Simulation summary

r2SCAN+rVV10 gives CsRb₂TlBi₂ (Ibam) an electric field gradient Vzz at Cs of -11.2 ×10²¹ V/m², a η of the EFG at Cs of 0.18, a magnitude of CQ(Cs) of 0.930 MHz, a highest pure quadrupole resonance frequency of cesium of 0.199 MHz, an electric field gradient Vzz at Rb of -4.78 ×10²¹ V/m² and a η of the EFG at Rb of 0.38.